DFT results

- orthorhombic YbCsI3 (Pnma, No. 62): r²SCAN shifted to the HSE06 gap + SOC refractive index at 589 nm (along a) 1.91, refractive index at 589 nm (along b) 1.91, refractive index at 589 nm (along c) 1.90
- hexagonal delafossite copper scandium oxide: r²SCAN shifted to the HSE06 gap refractive index at 589 nm (across c) 2.36, refractive index at 589 nm (along c) 2.16
- tetragonal AgKO (I4/mmm, No. 139): r²SCAN shifted to the HSE06 gap refractive index at 589 nm (across c) 2.08, refractive index at 589 nm (along c) 1.89
- tetragonal PuAgSe2 (P-42_1m, No. 113): r²SCAN+rVV10 shifted to the HSE06 gap refractive index at 589 nm (across c) 3.53, refractive index at 589 nm (along c) 3.63
- RbGdZnSe3 (Cmcm): r²SCAN+rVV10 shifted to the HSE06 gap refractive index at 589 nm (along a) 2.51, refractive index at 589 nm (along b) 2.35, refractive index at 589 nm (along c) 2.51
- trigonal ZnYNaCl6 (P-31c, No. 163): r²SCAN+rVV10 shifted to the HSE06 gap refractive index at 589 nm (across c) 1.79, refractive index at 589 nm (along c) 1.76
- tetragonal CaRb2I2Br2 (I4/mmm, No. 139): r²SCAN+rVV10 shifted to the HSE06 gap refractive index at 589 nm (across c) 1.78, refractive index at 589 nm (along c) 1.81
- monoclinic Al2InSb3 (Cc, No. 9): r²SCAN+rVV10 shifted to the HSE06 gap refractive index at 589 nm (at 28° from c) 4.04, refractive index at 589 nm (along b) 4.05, refractive index at 589 nm (at 47° from a) 4.09
- triclinic C13H11CuN3O2S (P-1, No. 2): r²SCAN+rVV10 shifted to the HSE06 gap refractive index at 589 nm (at 33° from a) 1.73, refractive index at 589 nm (at 12° from b) 1.94, refractive index at 589 nm (at 52° from c) 2.10
- Ag5AsSe4Cl2 (Amm2): r²SCAN+rVV10 shifted to the HSE06 gap refractive index at 589 nm (along a) 3.82, refractive index at 589 nm (along b) 3.29, refractive index at 589 nm (along c) 3.49
- rhombohedral RhCaSr3O6 (R-3c, No. 167): r²SCAN shifted to the HSE06 gap refractive index at 589 nm (across c) 0.75, refractive index at 589 nm (along c) 1.12
- Na3Ca3IO8 (R-3m): r²SCAN shifted to the HSE06 gap refractive index at 589 nm (across c) 1.74, refractive index at 589 nm (along c) 1.71
- CuZrF6 (C2/m): r²SCAN shifted to the HSE06 gap refractive index at 589 nm (at 60° from a) 1.42, refractive index at 589 nm (along b) 1.44, refractive index at 589 nm (at 18° from c) 1.44
- orthorhombic C4H16Cl6N2Sn (Pnnm, No. 58): r²SCAN+rVV10 shifted to the HSE06 gap refractive index at 589 nm (along a) 1.67, refractive index at 589 nm (along b) 1.68, refractive index at 589 nm (along c) 1.68
- ZrCuSiAs-type MnLaAsO (P4/nmm, No. 129): r²SCAN shifted to the HSE06 gap refractive index at 589 nm (across c) 3.37, refractive index at 589 nm (along c) 3.09
- orthorhombic Na8Sb2Po (Immm, No. 71): r²SCAN shifted to the HSE06 gap + SOC refractive index at 589 nm (along a) 3.19, refractive index at 589 nm (along b) 3.28, refractive index at 589 nm (along c) 3.19
- Dion–Jacobson perovskite Nb3Sr2RbO10: r²SCAN shifted to the HSE06 gap refractive index at 589 nm (across c) 2.06, refractive index at 589 nm (along c) 2.10
- triclinic C32H22As2N4O2 (P-1, No. 2): r²SCAN+rVV10 shifted to the HSE06 gap refractive index at 589 nm (at 36° from a) 1.71, refractive index at 589 nm (at 4° from b) 1.92, refractive index at 589 nm (at 31° from c) 2.08
- tetragonal Pd5YSe (P4/mmm, No. 123): PBEsol (remark: doubtful) refractive index at 589 nm 3.055, extinction coefficient at 589 nm 3.254
- orthorhombic Cr2MnLiF8 (Cmm2, No. 35): r²SCAN+U shifted to the HSE06 gap refractive index at 589 nm (along a) 1.54, refractive index at 589 nm (along b) 1.52, refractive index at 589 nm (along c) 1.69
- rhombohedral Au3Rb2FrP2 (R-3m, No. 166): r²SCAN+rVV10 shifted to the HSE06 gap refractive index at 589 nm (across c) 3.50, refractive index at 589 nm (along c) 2.93
- monoclinic InYLi2S4 (P2/m, No. 10): r²SCAN shifted to the HSE06 gap refractive index at 589 nm (nearly perpendicular to the bc plane) 2.50, refractive index at 589 nm (along b) 2.60, refractive index at 589 nm (at 9° from c) 2.60
- orthorhombic PuY2LaO8 (Cmmm, No. 65): r²SCAN shifted to the HSE06 gap refractive index at 589 nm (along a) 2.50, refractive index at 589 nm (along b) 2.17, refractive index at 589 nm (along c) 2.34
- monoclinic NpPb2Na3S6 (C2/m, No. 12): r²SCAN shifted to the HSE06 gap refractive index at 589 nm (at 43° from c) 2.60, refractive index at 589 nm (at 40° from b) 2.92, refractive index at 589 nm (at 45° from a) 2.99